Calculated properties

When WLu5YO12 in P1 is calculated with PET-OMAD-S (machine-learned potential), the unit-cell volume is 246.6 Å³ and the number of formula units Z is 1.
When VCuKN2 in P-4m2 is calculated with PBEsol, the unit-cell volume (5 atoms) is 74.44 Å³.
We ran r2SCAN+rVV10 on PuPbK2S4 in P2/m and found that its unit-cell volume is 216.9 Å³ and its number of atoms in the cell is 8.
When PtMgO3 in Cmcm is calculated with r2SCAN, the unit-cell volume is 202.7 Å³ and the number of atoms in the cell is 20.
We ran PET-OMat-S (machine-learned potential) on GaPtCa2N in P4/mmm and found that its unit-cell volume (5 atoms) is 99.13 Å³.
We ran r2SCAN on NiU in Fd-3m and found that its unit-cell volume (Z = 8) is 249.9 Å³.
We ran vdW-DF3-opt1 on B3 BeTe and found that its unit-cell volume is 178.4 Å³ and its number of atoms in the cell is 8.
We ran PET-OMat-S (machine-learned potential) on InPt4Ce in F-43m and found that its unit-cell volume (24 atoms) is 452.0 Å³ and its volume per atom is 18.83 Å³.
We ran r2SCAN+D3(BJ) on AlSiS3 in P-31m and found that its unit-cell volume (Z = 2) is 194.3 Å³.
We ran PBE on LaGaO3 in P63/mmc and found that its unit-cell volume is 144.8 Å³ and its number of atoms in the cell is 10.
When Os2BaP2 in I4/mmm is calculated with r2SCAN, the unit-cell volume (Z = 2) is 201.5 Å³.
We ran HSE06 on Pb3Mg3Se5Te in P3m1 and found that its unit-cell volume (Z = 1) is 396.5 Å³.